{"compound": "monoclinic Ga4In2S5Se", "space_group": "No. 8", "system": "2D sheet, layer count 2", "method": "r2SCAN+D3(BJ)", "cleavage energy E_cl [J/m²]": 0.3}
{"compound": "LiPtIn2", "space_group": "Fm-3m", "method": "r²SCAN", "net magnetic moment μ [μB per atom]": 0.0}
{"compound": "monoclinic ClF2H2Hg5", "space_group": "No. 12", "method": "r2SCAN+rVV10", "solar absorptance of a flat surface [%]": 50, "plasmonic figure of merit −ε′/ε″ at 633 nm": 0.39, "optical reflectance for 633 nm light [%]": 49}
{"compound": "VNbCB", "space_group": "P3m1", "method": "AM05", "atomic volume [A^3/atom]": 10}